First-principles data

Q: What does r²SCAN+rVV10 give for YSbTe (102) (Pnma)?
A: The work function φ is 4.8 eV.